With r2SCAN+rVV10, we obtain for UCl4F (I4/m, no. 87) a total spin moment per formula unit of 0.00 μB.
Calculations on monoclinic EuI2 with DFT (r2SCAN) yield a total spin moment per formula unit of 7.00 μB.
With r2SCAN+rVV10, we obtain for IrClF4 (P21, no. 4) a total spin moment per formula unit of 0.00 μB.
Calculations on V3In2Sn5 intermetallic (P4/mbm, no. 127) with DFT (r2SCAN) yield a total spin moment per formula unit of 0.00 μB.
With DFT (r2SCAN), we obtain for Ag4MnRu3S8O32 (C2/m, no. 12) a total spin moment per formula unit of 1.00 μB.
With DFT (r2SCAN), we obtain for InWO3 (P21/c) a total spin moment per formula unit of 0.00 μB.
Calculations on CaNb2O4 (calcium niobium oxide) (Pbcm, no. 57) with PBE0 yield a total spin moment per formula unit of 0.00 μB.
Calculations on Co3Cd2 intermetallic (P4/mmm, no. 123) with DFT (PBEsol) (remark: another spin order may be lower) yield a total spin moment per formula unit of 3.96 μB.
Calculations on BiMn2F9 (P-3m1) with hybrid DFT (HSE06) (remark: another spin order may be lower) yield a total spin moment per formula unit of 8.00 μB.
With hybrid DFT (HSE06), we obtain for La2Re3O9 (lanthanum rhenium oxide) (P-3c1, no. 165) a total spin moment per formula unit of 0.00 μB.
Calculations on KBe3CoF9 (potassium beryllium cobalt fluoride) (P-6c2, no. 188) with PBE+U (remark: another spin order may be lower) yield a total spin moment per formula unit of 3.00 μB.
Calculations on Sr3Ni2Cu4P6 (I4/mmm) with DFT (r2SCAN) yield a total spin moment per formula unit of 0.00 μB.
Calculations on EuCoZn3 intermetallic (Pm-3m, no. 221) with rev-vdW-DF2+U+SOC (remark: another spin order may be lower) yield a total spin moment per formula unit of 7.04 μB.
Calculations on La4O2NTe2F (C222, no. 21) with DFT (r2SCAN) yield a total spin moment per formula unit of 0.00 μB.
Calculations on CoAg3 intermetallic (Pm-3m, no. 221) with RPBE (remark: another spin order may be lower) yield a total spin moment per formula unit of 1.67 μB.
With r2SCAN+rVV10, we obtain for AlH8PO8 (I-4c2, no. 120) a total spin moment per formula unit of 0.00 μB.
Calculations on CuMg2O3 (copper magnesium oxide) (C2/m, no. 12) with DFT (r2SCAN) yield a total spin moment per formula unit of 0.00 μB.
Calculations on SrMnNiGa2 intermetallic (C2, no. 5) with DFT (r2SCAN) (remark: another spin order may be lower) yield a total spin moment per formula unit of 3.44 μB.
Calculations on YSbTe (I4/mmm, no. 139) with DFT (PBEsol) yield a total spin moment per formula unit of 0.00 μB.
With DFT (LDA), we obtain for Sc3FeC4 (Immm) a total spin moment per formula unit of 0.65 μB.
With r2SCAN+rVV10, we obtain for AlAgTeSe (I212121, no. 24) a total spin moment per formula unit of 0.00 μB.
With BEEF-vdW, we obtain for Rh3Co5 (P2/m) (remark: another spin order may be lower) a total spin moment per formula unit of 10.70 μB.
Calculations on RaCaGe (radium calcium germanide) (P4/nmm, no. 129) with r2SCAN+rVV10 yield a total spin moment per formula unit of 0.00 μB.
With DFT (r2SCAN), we obtain for Hf2MnCo4Sn intermetallic (Fd-3m, no. 227) a total spin moment per formula unit of 7.00 μB.